Computed values

compound & space group & functional & result \\
\hline
C16H14O6Zn & P21 & r²SCAN+rVV10 & formation energy relative to the convex hull 160 meV/atom; energy of cohesion 5.12 eV/atom; mass per unit volume 1.84 g/cm3 \\
Cl2 F5 K3 Mn2 & I4/mmm & r²SCAN+U & formation energy relative to the convex hull 0.0 meV/atom; mass per unit volume 3.02 g/cm3 \\
lanthanum tungsten nitride & C2/c & r2SCAN & formation energy relative to the convex hull 34 meV/atom; energy of cohesion 6.44 eV/atom; mass per unit volume 7.31 g/cm3; ΔH$_f$ (incl. SOC) -1.175 eV/atom \\
Al1 Rh1 Sc2 & F$\bar{4}$3m & r2SCAN & formation energy relative to the convex hull 89 meV/atom; energy of cohesion 4.98 eV/atom; mass per unit volume 5.35 g/cm3 \\
Cd1 Pb2 S6 U1 & R3 & r²SCAN+rVV10 & formation energy relative to the convex hull 87 meV/atom; energy of cohesion 4.10 eV/atom; mass per unit volume 6.27 g/cm3; ΔH$_f$ (incl. SOC) -0.861 eV/atom \\
Cr2 Li2 O11 Si4 & P$\bar{1}$ & r²SCAN+U & formation energy relative to the convex hull 51 meV/atom; mass per unit volume 3.16 g/cm3 \\
Ca2Ga2O5 & Ima2 & r2SCAN & formation energy relative to the convex hull 9 meV/atom; energy of cohesion 5.30 eV/atom; mass per unit volume 4.58 g/cm3 \\
LiTl2AgF8 & P-1 & r2SCAN & formation energy relative to the convex hull 46 meV/atom; energy of cohesion 3.35 eV/atom; mass per unit volume 6.80 g/cm3; ΔH$_f$ (incl. SOC) -2.018 eV/atom \\
Eu2 In1 Nb1 O6 & P2$_1$/c & r2SCAN & formation energy relative to the convex hull 9 meV/atom; energy of cohesion 5.90 eV/atom; mass per unit volume 7.60 g/cm3 \\
AgBeF3 & C2/c & r2SCAN & formation energy relative to the convex hull 9 meV/atom; energy of cohesion 4.43 eV/atom; mass per unit volume 4.69 g/cm3 \\
Cd1 F6 Li1 Sc1 & P$\bar{3}$1c & r2SCAN & formation energy relative to the convex hull 21 meV/atom; energy of cohesion 4.74 eV/atom; mass per unit volume 4.09 g/cm3 \\
CaYAgSe3 & C2/m & r2SCAN & formation energy relative to the convex hull 46 meV/atom; energy of cohesion 4.46 eV/atom; mass per unit volume 5.26 g/cm3 \\
O2 Pb1 Sr1 & P2$_1$/m & r²SCAN+rVV10 & formation energy relative to the convex hull 28 meV/atom; energy of cohesion 4.82 eV/atom; mass per unit volume 7.05 g/cm3; ΔH$_f$ (incl. SOC) -2.081 eV/atom \\
Cl6 K2 Tl1 V1 & P$\bar{1}$ & r²SCAN+U+rVV10 & formation energy relative to the convex hull 43 meV/atom; mass per unit volume 3.18 g/cm3; ΔH$_f$ (incl. SOC) -1.707 eV/atom \\
Cu1 F8 Hg2 Sr1 & P$\bar{1}$ & r2SCAN & formation energy relative to the convex hull 40 meV/atom; energy of cohesion 3.43 eV/atom; mass per unit volume 6.79 g/cm3; ΔH$_f$ (incl. SOC) -2.284 eV/atom \\
Fr4H2S & I-42d & r²SCAN+rVV10 & formation energy relative to the convex hull 21 meV/atom; mass per unit volume 5.92 g/cm3; ΔH$_f$ (incl. SOC) -0.623 eV/atom \\
Cs2 O5 Pu1 Rb1 & Immm & r²SCAN+U & formation energy relative to the convex hull 0.0 meV/atom; mass per unit volume 5.85 g/cm3 \\
Cr4 F24 Nb1 Zr3 & Pm & r²SCAN+U & formation energy relative to the convex hull 43 meV/atom; mass per unit volume 3.13 g/cm3 \\
C₁₁H₁₁CdNO₅ & P-1 & r²SCAN+rVV10 & formation energy relative to the convex hull 157 meV/atom; energy of cohesion 4.94 eV/atom; mass per unit volume 1.98 g/cm3 \\
Fr2Fe2Cl7 & Cm & r²SCAN+U+rVV10 & formation energy relative to the convex hull 103 meV/atom; mass per unit volume 3.48 g/cm3; ΔH$_f$ (incl. SOC) -1.511 eV/atom \\
C12H13CdI2N5 & P-1 & r²SCAN+rVV10 & formation energy relative to the convex hull 212 meV/atom; energy of cohesion 4.65 eV/atom; mass per unit volume 2.42 g/cm3; ΔH$_f$ (incl. SOC) -0.069 eV/atom \\
TlAlP2O7 & P21/c & r2SCAN & formation energy relative to the convex hull 0.0 meV/atom; energy of cohesion 5.44 eV/atom; mass per unit volume 4.78 g/cm3; ΔH$_f$ (incl. SOC) -2.486 eV/atom \\
Cl6 K1 Mg1 Sc1 & P$\bar{3}$1c & r²SCAN+rVV10 & formation energy relative to the convex hull 0.0 meV/atom; energy of cohesion 4.04 eV/atom; mass per unit volume 2.19 g/cm3 \\
Br6 Cs1 Cu1 Tc1 & P312 & r²SCAN+rVV10 & formation energy relative to the convex hull 92 meV/atom; energy of cohesion 3.10 eV/atom; mass per unit volume 4.14 g/cm3 \\